Simulation summary

According to r2SCAN+rVV10, the (101̄1) surface plane of Ag₂Sn [P3̄m1] has a surface formation energy of 0.78 J/m².
At the r2SCAN meta-GGA level, the (015) surface plane of Ba₄SbCl₅ [Immm] shows a surface formation energy of 0.27 J/m².
At the r2SCAN meta-GGA level, the (112̄0) surface plane of NaLiZnTe₂ [P3m1] (8.8-Å-thick slab) shows a surface formation energy of 0.29 J/m².
At the HSE12s level, the (100) surface plane of RhPt₈Pd₂ [C2/m] (13.6-Å-thick slab) (remark: doubtful: it includes the strain energy of another functional's geometry) shows a surface formation energy of 1.73 J/m².
According to r2SCAN+rVV10, the (0001) surface plane of Fe₂Ga₂S₅ [P6₃/mmc] (top layer S, then Ga) has a surface formation energy of 0.13 J/m².
According to DFT (PBEsol), the (101̄0) surface plane of Ti₂Ge [P6₃/mmc] (11.6-Å-thick slab) has a surface formation energy of 2.29 J/m².
At the DFT (PBEsol) level, the (001) surface plane of In₂SnO₅ [Cmcm] (10.5-Å-thick slab) shows a surface formation energy of 1.08 J/m².
According to r2SCAN+D4, the (100) surface plane of InBi₃Te₄ [I4/mmm] (6.4-Å-thick slab) has a surface formation energy of 0.34 J/m².
At the RPBE level, the (112) surface of In5Bi3 [I4/mcm] (remark: perhaps lowered by a distortion) shows a surface formation energy of 0.19 J/m².
According to r2SCAN meta-GGA, the (121) surface of Mo4NH2 [Pbam] has a surface formation energy of 2.28 J/m².
At the r2SCAN meta-GGA level, the (110) surface plane of Sr₈Al₁₂SnO₂₄ [Pm3̄m] (remark: may be polar) shows a surface formation energy of 1.08 J/m².
According to r2SCAN meta-GGA, the (101) surface plane of calcium orthostannate [Pbam] has a surface formation energy of 1.16 J/m².